First-principles data

compound  space group  system  method  remark  result
AlN  -  Hf(Al)-S(N) associate  DFT-r2SCAN  -  (+2/+1) level relative to the valence band maximum 3.26 eV; (+1/0) level relative to the valence band maximum 4.06 eV
RbZnBe3F9  P-6c2  Tb(Zn) center  r²SCAN with HSE06 band edges  4f levels left out  (+1/0) level relative to the valence band maximum 6.58 eV; (+1/0) level's depth below the conduction band minimum 2.22 eV
Ag2SnTeS2  Imm2  Sr(Ag) center  r²SCAN+rVV10 with HSE06 band edges  -  (+1/0) level relative to the valence band maximum 0.93 eV; (+1/0) level's depth below the conduction band minimum 0.01 eV
ZrSi2O6  C2/c  Si(i) center  DFT-HSE06  -  (0/-1) level relative to the valence band maximum 5.45 eV; (0/-1) level's depth below the conduction band minimum 1.33 eV; (-1/-2) level relative to the valence band maximum 5.75 eV; (-1/-2) level's depth below the conduction band minimum 1.04 eV
CaMgB14  Imma  interstitial H  DD-RSH-CAM  -  (+1/0) level relative to the valence band maximum 1.78 eV; (+1/0) level's depth below the conduction band minimum 0.03 eV
RbBaScSi3O9  P21/c  K(Ba) center  r²SCAN with HSE06 band edges  further charges may be stable  (0/-1) level relative to the valence band maximum 1.48 eV; (0/-1) level's depth below the conduction band minimum 5.02 eV
a-Al25Hf12.5O62.5  -  As(Al) center, mean over sites  DFT-r2SCAN  the same calculation in HSE06 failed its lab check; a learned potential made the glass  (+2/+1) level relative to the valence band maximum 1.79 eV; (+1/0) level relative to the valence band maximum 0.86 eV; (0/-1) level relative to the valence band maximum 3.40 eV; (+2/0) level relative to the valence band maximum 1.33 eV
MgSiAsP  I212121  As vacancy  DD-RSH-CAM  -  (0/-1) level relative to the valence band maximum 1.32 eV; (0/-1) level's depth below the conduction band minimum 0.71 eV
CuGa2AsSe2  I-4m2  Mg(Cu) center  r²SCAN with HSE06 band edges  -  (+1/0) level relative to the valence band maximum 0.88 eV; (+1/0) level's depth below the conduction band minimum 0.01 eV
Na5Nd4Si4O16F  I-4  P on Si's site  DD-RSH-CAM  4f levels left out  (+1/-1) level relative to the valence band maximum 7.29 eV; (+1/-1) level's depth below the conduction band minimum 1.15 eV
X2-Y2SiO5  C2/c  N on O's site, site 8f at 0.09 0.5 0.14  DFT-HSE06  -  (+3/+2) level relative to the valence band maximum 0.74 eV; (+3/+2) level's depth below the conduction band minimum 5.76 eV; (0/-1) level relative to the valence band maximum 2.62 eV; (0/-1) level's depth below the conduction band minimum 3.88 eV
bixbyite In2O3  -  Ca(In) center  DFT-HSE06  the host may rearrange around Ca_In(+1)  (+1/0) level relative to the valence band maximum 0.35 eV; (+1/0) level's depth below the conduction band minimum 2.26 eV